RbSb(AsO4)2 in R-3; r²SCAN shifted to the HSE06 gap; refractive index at 589 nm (across c): 1.70; refractive index at 589 nm (along c): 1.75
C₂H₁₀Ce₂F₁₀N₂ in C2/c; r²SCAN+rVV10 shifted to the HSE06 gap; refractive index at 589 nm (along b): 1.70; refractive index at 589 nm (at 27° from a): 1.72; refractive index at 589 nm (at 28° from c): 1.73
DyErAg2O4 in P-3m1; r²SCAN shifted to the HSE06 gap; refractive index at 589 nm (across c): 2.17; refractive index at 589 nm (along c): 2.07
AgCaGdS₃ in C2/m; r²SCAN shifted to the HSE06 gap; refractive index at 589 nm (at 10° from a): 2.66; refractive index at 589 nm (at 24° from c): 2.71; refractive index at 589 nm (along b): 2.71
C35H24Cu2N2O14 in P-1; r²SCAN+rVV10 shifted to the HSE06 gap; refractive index at 589 nm (at 45° from b): 1.60; refractive index at 589 nm (at 54° from c): 1.64; refractive index at 589 nm (at 25° from a): 1.73
Br₉TaTe in P2₁/m; r²SCAN+rVV10 shifted to the HSE06 gap; refractive index at 589 nm (at 5° from a): 2.46; refractive index at 589 nm (along b): 2.48; refractive index at 589 nm (nearly perpendicular to the ab plane): 2.55
C₁₄H₁₆O₂Pd in C222₁; r²SCAN+rVV10 shifted to the HSE06 gap; refractive index at 589 nm (along a): 1.81; refractive index at 589 nm (along b): 2.37; refractive index at 589 nm (along c): 2.03
LaS₃V in Pnma; r²SCAN shifted to the HSE06 gap; refractive index at 589 nm (along a): 2.15; refractive index at 589 nm (along b): 2.56; refractive index at 589 nm (along c): 3.08
C₁₃H₁₄O₃S in P1̄; r²SCAN+rVV10 shifted to the HSE06 gap; refractive index at 589 nm (at 47° from a): 1.60; refractive index at 589 nm (at 44° from c): 1.82; refractive index at 589 nm (at 43° from a): 1.95
MgS₁₄Sn₂Y₆ in P3; r²SCAN shifted to the HSE06 gap; refractive index at 589 nm (across c): 2.66; refractive index at 589 nm (along c): 2.75
Ag₂NaPSe₄ in I4̄2m; r²SCAN+rVV10 shifted to the HSE06 gap; refractive index at 589 nm (across c): 2.94; refractive index at 589 nm (along c): 2.71
AgF₇Y₂ in R3̄m; r²SCAN shifted to the HSE06 gap; refractive index at 589 nm (across c): 1.54; refractive index at 589 nm (along c): 1.56
MgO₄ZnZr in Imma; r²SCAN shifted to the HSE06 gap; refractive index at 589 nm (along a): 1.89; refractive index at 589 nm (along b): 1.96; refractive index at 589 nm (along c): 1.98
C11H12N2O2 in P-1; r²SCAN+rVV10 shifted to the HSE06 gap; refractive index at 589 nm (at 48° from b): 1.56; refractive index at 589 nm (at 50° from c): 1.85; refractive index at 589 nm (at 44° from a): 1.98
Cl₉In₂Nb₃ in C2/m; r²SCAN shifted to the HSE06 gap; refractive index at 589 nm (along b): 2.15; refractive index at 589 nm (at 55° from a): 2.18; refractive index at 589 nm (at 29° from c): 2.26
copper sulfate (CuSO₄) in Pban; r²SCAN+rVV10 shifted to the HSE06 gap; refractive index at 589 nm (along a): 2.01; refractive index at 589 nm (along b): 1.71; refractive index at 589 nm (along c): 2.01 [experimental value: CuSO4 (chalcocyanite, Pnma): refractive index 1.733 (at 589 nm); CuSO4 (hydrocyanite): refractive index 1.733 (at 589 nm)]
Na₂S₆SeV₃ in Amm2; r²SCAN shifted to the HSE06 gap; refractive index at 589 nm (along a): 4.31; refractive index at 589 nm (along b): 2.88; refractive index at 589 nm (along c): 2.28
Li8TiO6 in P63cm; r²SCAN shifted to the HSE06 gap; refractive index at 589 nm (across c): 1.73; refractive index at 589 nm (along c): 1.72
InMoO₄ in C2/c; r²SCAN+U shifted to the HSE06 gap; refractive index at 589 nm (along b): 2.42; refractive index at 589 nm (nearly perpendicular to the bc plane): 2.53; refractive index at 589 nm (at 3° from c): 2.68
strontium boroarsenate (SrBAsO₅) in P3₁21; r²SCAN shifted to the HSE06 gap; refractive index at 589 nm (across c): 1.70; refractive index at 589 nm (along c): 1.73
C₇H₉NO in Pc; r²SCAN+rVV10 shifted to the HSE06 gap; refractive index at 589 nm (along b): 1.68; refractive index at 589 nm (at 28° from a): 1.75; refractive index at 589 nm (at 50° from c): 1.98
GaPaV2O8 in Cmmm; r²SCAN shifted to the HSE06 gap; refractive index at 589 nm (along a): 2.44; refractive index at 589 nm (along b): 2.24; refractive index at 589 nm (along c): 2.36
Cu₂FeLi₃O₆ in C2/m; r²SCAN+U shifted to the HSE06 gap; refractive index at 589 nm (at 37° from c): 2.60; refractive index at 589 nm (along b): 2.85; refractive index at 589 nm (at 51° from a): 2.86
F₃HK₂Mg in Immm; r²SCAN shifted to the HSE06 gap; refractive index at 589 nm (along a): 1.47; refractive index at 589 nm (along b): 1.46; refractive index at 589 nm (along c): 1.46